Task: estimate the r2SCAN+U+rVV10 result for CoI2·2H2O (P-1).
Answer: net magnetization 0.00 μB per atom

Task: estimate the r2SCAN meta-GGA result for NaSc6OsI12 (No. 148) (remark: the magnetic order is undecided).
Answer: net magnetization 0.00 μB per atom

Task: estimate the r2SCAN+rVV10 result for Na4LiPa3Te8 (R-3m).
Answer: net magnetization 0.25 μB per atom

Task: estimate the r2SCAN meta-GGA result for LiNi (P-6m2, no. 187).
Answer: net magnetization 0.00 μB per atom

Q: What does r2SCAN+rVV10 give for CuSeO$_4$·5H$_2$O (P-1, no. 2)?
A: The net magnetization is 0.05 μB per atom.

Q: What does r2SCAN meta-GGA give for Zr$_4$CoNi (I422, no. 97)?
A: The net magnetization is 0.00 μB per atom.

Q: What does r2SCAN meta-GGA give for Cs2SnSe3 (C2/m)?
A: The net magnetization is 0.00 μB per atom.

Task: estimate the r2SCAN meta-GGA result for B$_2$S$_3$ (C2, no. 5).
Answer: net magnetization 0.00 μB per atom

Task: estimate the r2SCAN+rVV10 result for 2H-WS$_2$.
Answer: net magnetization 0.00 μB per atom

Q: What does HISS give for a (100)-oriented slab of Co$_2$Ge (t ≈ 7 Å, outermost Co atoms replaced with Ni)?
A: The net magnetization is 0.90 μB per atom.

Q: What does r2SCAN meta-GGA give for Nd$_3$Zn$_4$Si$_4$ (Immm, no. 71) (remark: 4f moments left out)?
A: The net magnetization is 0.00 μB per atom.

Task: estimate the r2SCAN+rVV10 result for YBiO (P-1).
Answer: net magnetization 0.00 μB per atom